DFT results

tetragonal WSi2 (I4/mmm), (110) surface
functional: DFT-r2SCAN
r²SCAN adsorption energy of CO: -2.203 eV